First-principles data

* Hf5C4O (C2/m): r2SCAN absorptive part of the interband relative permittivity at 0.5 eV 26, absorptive part of the interband relative permittivity at 0.75 eV 7.4, absorptive part of the interband relative permittivity at 1 eV 3.3, absorptive part of the interband relative permittivity at 1.25 eV 5.7, absorptive part of the interband relative permittivity at 1.5 eV 9.6, absorptive part of the interband relative permittivity at 2 eV 6.6
* Y2Pd2In (Immm): r2SCAN absorptive part of the interband relative permittivity at 3 eV 6.6, absorptive part of the interband relative permittivity at 5 eV 8.5
* Ti2Be17 (R-3m): r2SCAN absorptive part of the interband relative permittivity at 3 eV 13, absorptive part of the interband relative permittivity at 5 eV 10
* cubic Laves phase HfW2: r2SCAN absorptive part of the interband relative permittivity at 3 eV 19, absorptive part of the interband relative permittivity at 5 eV 11
* SrLa4In5 (P4/mmm): r2SCAN absorptive part of the interband relative permittivity at 3 eV 8.2, absorptive part of the interband relative permittivity at 5 eV 4.3
* Sc4MgIr2Cu (R-3m): r2SCAN absorptive part of the interband relative permittivity at 3 eV 11, absorptive part of the interband relative permittivity at 5 eV 9.7
* ScHfNb2C4 (R3m): r2SCAN absorptive part of the interband relative permittivity at 3 eV 12, absorptive part of the interband relative permittivity at 5 eV 11
* NiCuSn4 (P4/mmm): r2SCAN absorptive part of the interband relative permittivity at 0.5 eV 68, absorptive part of the interband relative permittivity at 0.75 eV 35, absorptive part of the interband relative permittivity at 1 eV 29, absorptive part of the interband relative permittivity at 1.25 eV 33, absorptive part of the interband relative permittivity at 1.5 eV 48, absorptive part of the interband relative permittivity at 2 eV 26
* DyCo2B2 (I4/mmm): r2SCAN absorptive part of the interband relative permittivity at 3 eV 8.9, absorptive part of the interband relative permittivity at 5 eV 8.3
* Ba2Pd3InGa4 (P-4m2): r2SCAN absorptive part of the interband relative permittivity at 0.5 eV 92, absorptive part of the interband relative permittivity at 0.75 eV 49, absorptive part of the interband relative permittivity at 1 eV 37, absorptive part of the interband relative permittivity at 1.25 eV 25, absorptive part of the interband relative permittivity at 1.5 eV 21, absorptive part of the interband relative permittivity at 2 eV 15
* NiZn2 (Cmcm): r2SCAN absorptive part of the interband relative permittivity at 0.5 eV 66, absorptive part of the interband relative permittivity at 0.75 eV 30, absorptive part of the interband relative permittivity at 1 eV 25, absorptive part of the interband relative permittivity at 1.25 eV 21, absorptive part of the interband relative permittivity at 1.5 eV 18, absorptive part of the interband relative permittivity at 2 eV 13
* CaIn5S8 (F-43m): r2SCAN+rVV10 absorptive part of the interband relative permittivity at 3 eV 2.1, absorptive part of the interband relative permittivity at 5 eV 6.2